Calculated properties

## HgPt2S3 in P-3m1
r2SCAN+rVV10 results
cell volume V (12 atoms): 227.3 Å³

## CoMnNiPd in Pmmm
GGA-PBE results
cell volume V: 50.81 Å³
number of formula units Z: 1
volume per atom: 12.70 Å³

## ScRhGe in P-62m
GGA-PBEsol results
cell volume V (Z = 3): 144.5 Å³
volume per atom: 16.06 Å³

## Ba3CaO12Zr4 in I4mm
r2SCAN+rVV10 results
cell volume V: 574.4 Å³
number of atoms in the cell: 40

## N2NbTa in Imm2
SCAN results
cell volume V: 86.85 Å³
number of atoms in the cell: 8

## As2In2SSeZn2 in Pm
r²SCAN results
cell volume V: 400.7 Å³
number of formula units Z: 2
volume per atom: 25.04 Å³

## In2Ga2AlAs5 in R3m
PET-MAD-S 1.6 (machine-learned potential) results
cell volume V (hexagonal axes): 751.6 Å³
number of atoms in the cell: 30

## CoNiRu2Y8 in P422
HSE results
cell volume V (Z = 1): 289.0 Å³
volume per atom: 24.08 Å³

## Sc2Ti2Ge2N in I4/mmm
r²SCAN results
cell volume V (Z = 2): 230.2 Å³
volume per atom: 16.44 Å³

## Al2Cu3W in P63/mmc
r²SCAN results
cell volume V: 158.3 Å³
number of atoms in the cell: 12

## NiTi2W in Fm-3m
DFT-LDA results
cell volume V (Z = 4): 221.3 Å³

## Be3Te4Zn in P-43m
PET-MAD-S 1.6 (machine-learned potential) results
cell volume V (8 atoms): 192.8 Å³